First-principles data

crystal, space group, method, density of states at the Fermi energy [per eV per atom]
AgMg2Pd9, "P4/mmm, #123", r2SCAN, 0.90
IrMg2Pd, "P4/mmm, #123", r2SCAN, 0.28
Ir5PtS8, "F-43m, #216", r2SCAN, 0.61
Ca2CuZn7, P-4m2, r2SCAN, 0.48
AlCu2La6, "Immm, #71", r2SCAN, 1.22
BCo3La, "Imma, #74", r2SCAN, 0.61
Ga2LiPt2Y, "P-3m1, #164", r2SCAN, 0.41
La2RhSi3, "Fmmm, #69", r2SCAN, 0.25
La3Mg3IrAu2, P-62m, r2SCAN, 0.79
Ca3NiSi3, "C2/m, #12", r2SCAN, 0.40
Cu4RhZn5, "P4/mmm, #123", r2SCAN, 0.26
AlGa2Hf3Ir2Ni, "Amm2, #38", r2SCAN, 0.21
Co6CuSc12, "Im-3, #204", r2SCAN, 0.73
CoNi2Se2, "Ibam, #72", r2SCAN, 0.36
Cr2PdRh6, "C2/m, #12", r2SCAN, 0.92
Ca3CuPd2, "Pnma, #62", r2SCAN, 0.49
CdGd4Rh, "F-43m, #216", r2SCAN, 0.55
InS2Ti, "C2/m, #12", r2SCAN, 0.51
Ni2SnY, "Pmma, #51", r2SCAN, 0.59
AlCa2Si3, "Imm2, #44", r2SCAN, 0.29
NbReSi, "Ima2, #46", r2SCAN, 0.43
Ag3Cu2Sr, "P6/mmm, #191", r2SCAN, 0.40
Ba6MgZn5, Cmmm, r2SCAN, 0.74
AgInSn2, "R3m, #160", r2SCAN, 0.46